When AlRu₂W (Fm3̄m) is calculated with MACE-MPA-0 (machine-learned potential), the cell volume (Z = 4) is 227.8 Å³. When RhSi₂Zn (Pmmn) is calculated with HSE06 hybrid DFT, the unit cell volume (8 atoms) is 116.0 Å³. We ran r²SCAN+D3(BJ) on Pt₃S₈Zr (P3̄m1) and found that its unit cell volume (12 atoms) is 233.4 Å³ and its volume per atom is 19.45 Å³. When Ta4ReC5 (R3m) is calculated with r2SCAN meta-GGA, the unit cell volume (hexagonal axes, 30 atoms) is 328.2 Å³. We ran r2SCAN meta-GGA on LaLuO3 (R-3c) and found that its cell volume V (hexagonal axes) is 444.4 Å³ and its number of atoms in the cell is 30. When CoF₆Sn (R3̄) is calculated with DFT-LDA (remark: doubtful: it relaxed to a cell whose proportions differ from the given one's by over 8%), the cell volume V (hexagonal axes, Z = 3) is 277.1 Å³ and the volume per atom is 11.54 Å³. We ran MACE-MPA-0 (machine-learned potential) on Ti3Cu (Pm-3n) and found that its cell volume (Z = 2) is 124.3 Å³ and its volume per atom is 15.54 Å³. We ran r²SCAN+D3(BJ) on In₄SSe₃ (P3m1) and found that its unit cell volume is 230.9 Å³ and its number of formula units Z is 1. When Al₂Mn (P4/mmm) is calculated with MACE-MPA-0 (machine-learned potential), the volume of the conventional unit cell (Z = 1) is 48.89 Å³. We ran r²SCAN+rVV10 on MgB₃O₃(OH)₅·5H₂O (P1̄) and found that its unit cell volume (64 atoms) is 480.0 Å³ and its volume per atom is 7.500 Å³. When As₄BGa₂In (P3m1) is calculated with MACE-MPA-0 (machine-learned potential), the cell volume (Z = 1) is 182.6 Å³. We ran GGA-PBEsol on Al₂La₄PdPt (Pmm2) and found that its cell volume (8 atoms) is 208.0 Å³ and its volume per atom is 25.99 Å³.